Computed values

* LiAlCl4 in Pmn21: r²SCAN formation energy -1.9 eV per atom
* cubic Cs<sub>2</sub>SeBr<sub>6</sub> in Fm-3m, (001) plane strained biaxially by +1%: r2SCAN+D3(BJ)-ATM static dielectric constant 7
* tetragonal In<sub>3</sub>AsSb<sub>2</sub>(100) surface in I-4m2, t<sub>film</sub> = 4.5 Å: PBEsol surface energy 0.4 J/m²
* trigonal Sc<sub>3</sub>Zr<sub>2</sub>S<sub>4</sub> in P-3m1: r2SCAN with the coupling to phonons Sommerfeld coefficient γ in r2SCAN 17.72 mJ/(mol K²)